| crystal | space group | system | method | largest persistent on-site moment along one axis in the paramagnetic DMFT solution [μB] | largest instantaneous local magnetic moment along one axis from DMFT [μB] |
|---|---|---|---|---|---|
| Co2Pd7Te6 | C2 | double counting: fixed, bands: r2scan, kelvin: 600 | r2SCAN+DMFT at 600 K with a fixed double counting, paramagnetic | 0.72 | 1.57 |